Ba₂TbWO₆ (space group Fm3̄m), (111) facet
functional: DFT-r2SCAN
surface energy: 1.26 J/m2

BiMnO(BO₃) (space group Pnma), (201) facet
functional: r²SCAN+U
surface energy: 0.70 J/m2

Ti₆ZnGa (space group Pm3̄), (321) facet
functional: DFT-r2SCAN
surface energy: 2.03 J/m2

WGeAs (space group C2/m), (010) facet, 6.5 Å thin film
functional: PET-MAD-S 1.6 (machine-learned potential)
surface energy: 1.73 J/m2

Ca5AgO6 (space group C2/m), (10-1) surface, ending in O over Ca5AgO4
functional: DFT-r2SCAN
surface energy: 0.66 J/m2

CaZn2F6 (space group P-31m), (11-20) surface, ending in 2 F over F
functional: DFT-r2SCAN
surface energy: 0.66 J/m2

chalcopyrite ZnGeP2 (space group I-42d), (213) surface
functional: DFT-r2SCAN
surface energy: 1.00 J/m2

rock salt TaC, (001) facet, 4.4 Å thin film
functional: DFT-PBEsol
surface energy: 2.02 J/m2
experiment: TaC (phase not stated): mean surface energy = 1.29 J/m² (1373 K)

SrCu₂Sn (space group R3̄m), (112̄0) facet, 6.7 Å thin film
functional: PET-MAD-S 1.6 (machine-learned potential)
surface energy: 0.96 J/m2

In31Bi29O (space group Cm), (11-1) surface
functional: r²SCAN+rVV10
surface energy: 0.44 J/m2

LiUN₂ (space group I4₁/amd), (001) facet, N termination above LiU
functional: DFT-r2SCAN
surface energy: 0.86 J/m2

Na₃MoN₃ (space group Cmc2₁), (111) facet
functional: DFT-r2SCAN
remark: may be polar
surface energy: 1.08 J/m2

Zn₂TiO₄ (space group C2/m), (201) facet
functional: DFT-r2SCAN
surface energy: 0.93 J/m2

Pt₂Ge₃ (space group Pnma), (001) facet
functional: DFT-r2SCAN
surface energy: 1.10 J/m2

GaHf₂NTe₂ (space group P3̄m1), (011̄1) facet
functional: DFT-r2SCAN
remark: perhaps lowered by a distortion
surface energy: 0.06 J/m2

fcc Ag, (110) facet, half a layer of Ag termination above Ag
functional: DFT-r2SCAN
surface energy: 1.07 J/m2
experiment: Ag (Fm-3m): mean surface energy = 1.14 J/m² (crystal-vapour)